CsRuIO6 (space group P312) was studied in r2SCAN, where its NV (300 K) equals 1.4e+20 per cm³, its spacing between the uppermost valence band and the next one of like spin equals 2.21 eV and its ΔE to VB top of opposite spin equals 0.68 eV. MnHfO4 (space group P2/c) (at 600 K) was studied in r2SCAN+U, where its cubic anharmonic force as a percentage of the harmonic force at classical thermal displacements equals 17, its four-phonon share of heat-carrying phonon scattering in per cent equals 24 and its Wigner coherence term as a percentage of total κL equals 25.